{"compound": "Ti2ZrHfO8", "space_group": "Cm", "method": "PBEsol", "unit cell volume [Å³]": 302.5, "number of formula units Z": 2}
{"compound": "Cu4YSi2", "space_group": "Cmmm", "method": "r2SCAN", "volume of the conventional unit cell (Z = 2) [Å³]": 202.3}
{"compound": "Hf2CN", "space_group": "R-3m", "method": "PBEsol", "unit-cell volume (hexagonal axes, 24 atoms) [Å³]": 283.1}
{"compound": "CuV23Sc4Ge24", "space_group": "C2", "method": "r2SCAN", "cell volume V (104 atoms) [Å³]": 1566}
{"compound": "HfGa2BaO6", "space_group": "R-3", "method": "r2SCAN", "unit cell volume (hexagonal axes) [Å³]": 451.3, "number of formula units Z": 3, "volume per atom [Å³]": 15.04}
{"compound": "ReWSe2Te2", "space_group": "P-6m2", "method": "PBE+D3(BJ)", "volume of the unit cell (6 atoms) [Å³]": 133.6}
{"compound": "CsZn2BO3Cl2", "space_group": "R32", "method": "r2SCAN", "volume of the unit cell (hexagonal axes, Z = 3) [Å³]": 624.2}
{"compound": "Sr2PdLiAs2", "space_group": "Amm2", "method": "r2SCAN", "conventional cell volume [Å³]": 283.5, "number of atoms in the cell": 12}
{"compound": "TaTiVO6", "space_group": "P42nm", "method": "r2SCAN", "unit cell volume (18 atoms) [Å³]": 195.7}
{"compound": "Al5PtTi2", "space_group": "P2", "method": "PBE", "conventional cell volume (Z = 1) [Å³]": 127.6, "volume per atom [Å³]": 15.95}
{"compound": "Bi2EuNa3S6", "space_group": "C2/m", "method": "PBEsol", "volume of the unit cell [Å³]": 560.3, "number of atoms in the cell": 24}
{"compound": "Hf2Rh3In2", "space_group": "R-3m", "method": "r2SCAN", "unit-cell volume (hexagonal axes) [Å³]": 389.6, "number of atoms in the cell": 21}
{"compound": "ZrW2Se4Te2", "space_group": "P3m1", "method": "rVV10", "cell volume V [Å³]": 218.6, "number of atoms in the cell": 9}
{"compound": "TiCu3S4", "space_group": "I-42m", "method": "r2SCAN", "cell volume V (Z = 2) [Å³]": 294.4}
{"compound": "Sm4Cd3", "space_group": "R-3", "method": "r2SCAN", "unit cell volume (hexagonal axes, 42 atoms) [Å³]": 1181}
{"compound": "In2Sc3N5", "space_group": "C2/m", "method": "PBEsol", "cell volume V [Å³]": 234.3, "number of atoms in the cell": 20}
{"compound": "PtAgRbF6", "space_group": "P312", "method": "r2SCAN", "volume of the unit cell (Z = 1) [Å³]": 172.3}
{"compound": "InTlSe2O6F2", "space_group": "Pm", "method": "HSE06", "volume of the conventional unit cell [Å³]": 187.5, "number of atoms in the cell": 12}
{"compound": "ScLiNa2F6", "space_group": "Fm-3m", "method": "PET-MAD-S 1.6 (machine-learned potential)", "unit cell volume (Z = 4) [Å³]": 492.2}
{"compound": "Zn7Ga2H2Te9", "space_group": "Amm2", "method": "r2SCAN", "unit cell volume (40 atoms) [Å³]": 1113}
{"compound": "TiMgCu2S2Se2", "space_group": "Fmm2", "method": "r2SCAN", "unit cell volume (32 atoms) [Å³]": 675.4}
{"compound": "RbKTeSe", "space_group": "P3m1", "method": "r²SCAN+D3(BJ)-ATM", "unit cell volume (4 atoms) [Å³]": 160.3}
{"compound": "AgS", "space_group": "C2/m", "method": "HSE06", "remark": "doubtful: it relaxed to a cell whose proportions differ from the given one's by over 8%", "cell volume V (Z = 4) [Å³]": 168.6}
{"compound": "Ir4GeSi", "space_group": "R-3m", "method": "PBEsol", "conventional cell volume (hexagonal axes) [Å³]": 272.6, "number of formula units Z": 3, "volume per atom [Å³]": 15.15}
{"compound": "FeCdF5", "space_group": "C2/c", "method": "r²SCAN+U", "cell volume V (28 atoms) [Å³]": 396.2}
{"compound": "CuMgRbTe2", "space_group": "I-4m2", "method": "PET-OMAD-S (machine-learned potential)", "cell volume V [Å³]": 289.1, "number of formula units Z": 2, "volume per atom [Å³]": 28.91}
{"compound": "strontium orthosilicate", "space_group": "Fddd", "method": "MACE-MPA-0 (machine-learned potential)", "volume of the unit cell (56 atoms) [Å³]": 879.2}
{"compound": "CuNiLa2C", "space_group": "P4/mmm", "method": "PET-OMat-S (machine-learned potential)", "unit-cell volume (Z = 1) [Å³]": 102.8}
{"compound": "SnZnCuIr", "space_group": "I-4m2", "method": "optPBE-vdW", "unit cell volume [Å³]": 125.5, "number of formula units Z": 2}
{"compound": "Zn2SSe", "space_group": "P-4m2", "method": "PBEsol", "cell volume V [Å³]": 82.95, "number of formula units Z": 1}
{"compound": "GaInCl6", "space_group": "C2", "method": "PET-OMat-S+D3(BJ) (machine-learned potential)", "unit cell volume (16 atoms) [Å³]": 401.3}
{"compound": "CdAgPS4", "space_group": "I-4", "method": "PBEsol", "unit cell volume (14 atoms) [Å³]": 327.7}